Computed values

1. Ga4BP4Sb (space group R3m), P = 12 GPa: r²SCAN+SOC density of states within about 0.2 eV of the Fermi level 0.107 states/eV per atom
2. Mg6Ga2N (space group Fm-3m): r2SCAN mean Bader basin volume (Mg) 7.3 Å³, mean Bader basin volume (Ga) 46.7 Å³, mean Bader basin volume (N) 20.6 Å³